First-principles data

Zn3MgS2Se2 (R-3m, no. 166), on the lattice of MgCd3S2Se2
functional: r²SCAN
remark: without LO-TO splitting
highest Γ-point phonon frequency: 262 cm^-1

ZnAgCa6 (I4/mmm, no. 139)
functional: r²SCAN
reflectivity (450 nm): 48 %
reflectivity (550 nm): 74 %
reflectivity (633 nm): 79 %
reflectivity (650 nm): 80 %

C6H8Ag2N4O6S(100) surface (P-1, no. 2), H termination above O (out of HO), H (out of HO) and O
functional: r²SCAN+rVV10
calculated Eg(surface): 1.28 eV

Mg2In5Bi5 (C2/m)
functional: r²SCAN+rVV10
number of 5s electrons per indium atom in filled states: 1.4
In 5s-band center vs. EF (occupied states): -4.87 eV
number of 5p electrons per indium atom in filled states: 1.7
number of 6s electrons per bismuth atom in filled states: 1.7
Bi 6s-band center vs. EF (occupied states): -10.93 eV
number of 6p electrons per bismuth atom in filled states: 3.5

Np3Li2NaS6 (C2/m, no. 12)
functional: r²SCAN
mean atomic volume: 22.6 Å3/atom

Fe3InSnS2 (R-3m)
functional: r²SCAN + SOC
orbital contribution to the In magnetic moment with spins oriented along the c axis: -0.002 Bohr magnetons
μ_orb of Fe (spins ∥ a): 0.055 Bohr magnetons
μ_orb of Sn (spins ∥ a): -0.004 Bohr magnetons

MgHfO3 (Cmcm)
functional: HSE06
heat of formation: -3.09 eV per atom

C11H10Cu2I2N2S (P-1, no. 2), silicon replacing nitrogen (Si_N), site 2i at 0.13 0.42 0.38
functional: r²SCAN+rVV10 with HSE06 band edges
N_unpaired (q = 0): 1
N_unpaired (q = -1): 0.00

BaGaBO3F2 (P63/m, no. 176)
functional: r²SCAN
average electron effective mass: 0.51 m₀

SnCdSr (P63mc, no. 186)
functional: PET-OMat-S (machine-learned potential)
lowest ω_opt(Γ) (< 0 if imaginary): 69.88 cm^-1

InRhBaGe (P4/nmm, no. 129)
functional: r²SCAN
Im ε_inter at ħω = 0.5 eV: 30
Im ε_inter at ħω = 0.75 eV: 34
Im ε_inter at ħω = 1 eV: 25
Im ε_inter at ħω = 1.25 eV: 22
Im ε_inter at ħω = 1.5 eV: 18
Im ε_inter at ħω = 2 eV: 9.7

In2ZnLa8 (C2/m, no. 12)
functional: r²SCAN
mean atomic volume: 32.5 Å3/atom

Cd2Al2O4Se (P-3m1)
functional: r²SCAN+D3(BJ)
heat of formation: -2.03 eV per atom

CoLiP2O7 (P21, no. 4)
functional: HSE06
calculated VBM–CBM gap: 2.90 eV

IrCe4SeS2 (P2/m, no. 10), on the lattice of La4IrSeS2
functional: PBEsol
density of states within about 0.2 eV of the Fermi energy: 3.949 states/eV per atom
near-EF spin polarization: 69.16 %
maximum local spin moment: 0.793 Bohr magnetons

VHfO4F (C2/m, no. 12), electron transport
functional: HSE06 + SOC
peak thermoelectric power factor per relaxation time at 300 K: 5.6 ×10¹⁰ W/(m K² s)
peak thermoelectric power factor per relaxation time at 600 K: 13 ×10¹⁰ W/(m K² s)
peak thermoelectric power factor per relaxation time at 900 K: 19 ×10¹⁰ W/(m K² s)